Computed values

RuFe2V (space group F-43m, #216); DFT (r2SCAN); unit cell volume 202.4 Å³; number of atoms in the cell 16